Computed values

| crystal | space group | functional | remark | direct absorption edge (α = 1 μm⁻¹) [eV] | calculated onset energy in excess of the band gap Eg [eV] | direct absorption edge (α = 10 μm⁻¹) [eV] | α_dir(589 nm) [per μm] | ideal PCE at 0.5 μm absorber thickness (direct transitions only) [%] |
|---|---|---|---|---|---|---|---|---|
| PbAc3Ga5O14 | P321 | r²SCAN shifted to the HSE06 gap | - | 4.12 | 0.07 | 4.60 | 0.00 | 0.0 |
| CdAl2SiO6 | C2/c | r²SCAN shifted to the HSE06 gap | - | 4.54 | 0.09 | 6.36 | 0.00 | 0.0 |
| Li₂YNpO₆ | R3̄ | r²SCAN shifted to the HSE06 gap + SOC | - | 2.89 | 0.03 | 4.09 | 0.00 | 5.6 |
| Rb₆GeCl₈ | R3̄ | r²SCAN+rVV10 shifted to the HSE06 gap | - | 5.11 | 0.07 | 5.11 | 0.00 | 0.0 |
| Th₂Ta₂O₉ | C222₁ | r²SCAN shifted to the HSE06 gap | - | 5.22 | 0.27 | 5.53 | 0.00 | 0.0 |
| ordered RbI₀.₈Br₀.₂ | Immm | r²SCAN shifted to the HSE06 gap + SOC | - | 4.67 | 0.05 | 5.65 | 0.00 | 0.0 |
| NpSCl | Pmmn | r²SCAN+rVV10 shifted to the HSE06 gap | - | 3.07 | 0.21 | 3.53 | 0.00 | 3.5 |
| hilgardite-3A (Ca₂B₅O₉Cl·H₂O) | - | r²SCAN shifted to the HSE06 gap | - | 7.81 | 0.75 | 8.40 | 0.00 | 0.0 |
| ScIrF₆ | R3̄ | r²SCAN shifted to the HSE06 gap + SOC | - | 4.10 | 0.22 | 5.29 | 0.00 | 0.0 |
| Li₃PmBi₂S₆ | C2/m | r²SCAN shifted to the HSE06 gap | 4f levels left out | 3.12 | 0.42 | 3.33 | 0.00 | 3.0 |
| Li₂InNpO₆ | R3 | r²SCAN shifted to the HSE06 gap | - | 2.95 | 0.11 | 3.93 | 0.00 | 4.8 |
| ZnMnF₄ | P2₁/c | r²SCAN+U shifted to the HSE06 gap | - | 5.53 | 1.04 | 7.31 | 0.00 | 0.0 |